DFT results

Compound & Symmetry & Case & Theory & Remark & Result \\
\hline
Y$_{4}$Ag & I4/mmm & - & r2SCAN & - & closest Y–Ag contact distance 3.14 Å; Y–Y nearest-neighbor distance 3.61 Å \\
Nb$_{3}$PdC & Cmcm & - & r2SCAN & - & interband ε$_{2}$ at 3 eV 14; interband ε$_{2}$ at 5 eV 14 \\
CePt & Cmcm & (010) surface, Ce-terminated, with Pt beneath & r2SCAN & - & displacement of surface cerium atoms away from the middle of the slab -0.04 Å \\
AgIn$_{3}$ & Pm-3m & (111) surface & PBEsol & - & surface energy γ 0.43 J/m2 \\
Ba$_{4}$Bi$_{3}$HgO$_{12}$ & R-3c & - & r2SCAN+rVV10 & - & lowest principal plasma energy 2.63 eV; principal plasma energy ratio ħω_p,mid/ħω_p,max 0.96; total solar absorptance of a smooth, flat surface 77 %; T$_{vis}$ (daylight, 200 nm thick film) 8 %; localized surface plasmon resonance quality factor −ε$_{1}$/ε$_{2}$ at 555 nm 0.00; optical reflectance for 555 nm light 17 % \\
Zr$_{2}$InC MAX phase & - & - & r2SCAN & - & root-mean-square displacement of Zr along one axis at 298 K 0.057 Å; root-mean-square displacement of In along one axis at 298 K 0.092 Å; root-mean-square displacement of C along one axis at 298 K 0.067 Å \\
tetragonal BaTiO$_{3}$ (100) deposited on BaAgP (10-10) & - & - & r2SCAN+rVV10 & - & minimum distance across the interface d$_{min}$ 2.16 Å \\
Sr$_{2}$PdAuAl$_{4}$ & Amm2 & - & r2SCAN & - & Re ε$_{r}$ at 633 nm wavelength -3.4; dielectric loss factor ε″ at 633 nm wavelength 11 \\
Pd$_{4}$As & P-42$_{1}$c & - & r2SCAN & - & average Bader charge of Pd -0.06 e; average Bader charge of As 0.23 e \\
CsSmO2 & P63/mmc, #194 & - & r2SCAN & - & largest ω$_{LO}$ among the polar modes 462 cm-1 \\
Ag$_{5}$Pt & Cmmm & - & SevenNet-0 (machine-learned potential) & without LO-TO splitting & top zone-centre optical mode 159 cm-1 \\
Bi$_{2}$TlS$_{4}$Cl & C2/m & pressure: 1.5 GPa & PBEsol & - & electron effective mass 0.27 m_0 \\
CeCo2Si2 & I4/mmm, #139 & (101) face, top layer Si, then Co & r2SCAN & - & isotropic surface stress f (tensile positive) 1.3 N/m \\
C$_{26}$H$_{22}$Br$_{2}$N$_{2}$O$_{4}$ & P-1 & - & r2SCAN + spin-orbit coupling & - & VB spin splitting 0.00 meV; α (VB spin splitting) 0.00 eV Å; magnitude of the conduction-band spin splitting 0.00 meV; coefficient α of the linear-in-k spin splitting in the conduction band 0.00 eV Å \\
Li$_{3}$Al$_{2}$CrO$_{6}$ & C2/m & - & r2SCAN+U shifted to the HSE06 gap & - & index of refraction at 589 nm for light polarized perpendicular to the ab-plane 1.75; refractive index along the a axis at 589 nm 1.82; refractive index at 589 nm for light polarized along b 1.82 \\
Rh$_{2}$MnSi & P4/mmm & - & r2SCAN & - & magnetization M 1.23 Bohr magnetons per atom \\
HgIn$_{2}$PaBr$_{6}$ & C2 & - & r2SCAN+rVV10 shifted to the HSE06 gap & - & threshold energy for direct absorption of 10 per micrometer 0.61 eV; theoretical maximum power conversion efficiency of a 0.5 μm thick solar cell from direct absorption 15.3 % \\
C$_{4}$H$_{8}$N$_{2}$O$_{2}$S & P-1 & - & evGW@r2SCAN & - & theoretical smallest valence-to-conduction band gap at the same k-point 5.895 eV \\
LiZn2GaMg & I-4m2 & - & HSE06 & - & average volume per atom 19.4 Å³ per atom \\
La$_{3}$CuAl & C2/m & - & r2SCAN & - & interband ε$_{2}$ at 3 eV 9.4; interband ε$_{2}$ at 5 eV 5.1 \\
KTe & Pbam & - & PBEsol & - & lowest Γ-point phonon frequency excluding acoustic modes (imaginary reported as negative) 16.49 cm-1 \\
ScAlN2 & P-4m2 & +2% biaxial strain in the (001) plane, other dimensions held & PET-OMat-S+D3(BJ) (machine-learned potential) & - & strain energy E$_{s}$ 10.50 meV atom⁻¹; average in-plane normal stress (+ tensile, − compressive) 6.568 GPa \\
Ba$_{2}$Pd$_{6}$GaAs & R-3m & - & r2SCAN & - & ΔE$_{f}$ -0.71 eV per atom \\
Al2SbO6 & P42/mnm & - & r2SCAN & - & V$_{zz}$ at the Al nucleus -0.58 ×10²¹ V/m²; (V$_{xx}$ − V$_{yy}$)/V$_{zz}$ at the Al site 0.28; modulus of the aluminum nuclear quadrupole coupling e²Qq/h 2.04 MHz; highest nuclear quadrupole resonance frequency of aluminum 0.604 MHz; V$_{zz}$ at the Sb nucleus 4.25 ×10²¹ V/m²; (V$_{xx}$ − V$_{yy}$)/V$_{zz}$ at the Sb site 0.45 \\